Task: estimate the r2SCAN+rVV10 result for AgCdInS3 [Cm, No. 8].
Answer: total spin moment 0.00 μB/formula unit

Task: estimate the r²SCAN result for Li2BeBrCl3 [R-3, No. 148].
Answer: total spin moment 0.00 μB/formula unit

Q: What does HSE06 give for K2Cd3GeP4 [Cm, No. 8]?
A: The total spin moment is 0.00 μB/formula unit.

Q: What does SOGGA give for Ag4Ni [C2/m, No. 12] (remark: doubtful)?
A: The total spin moment is 0.07 μB/formula unit.